r2SCAN gives DyPd2Si2 [I4/mmm, #139] a phonon energy ħω below which 50% of the resistivity ρ(77 K) arises of 12 meV. PBEsol+SOC gives ZrPd2Pt5 [I4/mmm] a phonon energy ħω below which 50% of the resistivity ρ(77 K) arises of 13 meV. PBEsol+SOC gives La3Sn7 [Cmmm, #65] a phonon energy ħω below which 50% of the resistivity ρ(77 K) arises of 8.8 meV. PBEsol+SOC predicts that ThNi2H2 [P6/mmm, #191] has a phonon energy ħω below which 50% of the resistivity ρ(77 K) arises of 9.8 meV. r2SCAN gives Sc3P2Te [P63/mmc, #194] a phonon energy ħω below which 50% of the resistivity ρ(77 K) arises of 22 meV. r2SCAN gives Zr3S [Cmcm, #63] a phonon energy ħω below which 50% of the resistivity ρ(77 K) arises of 16 meV.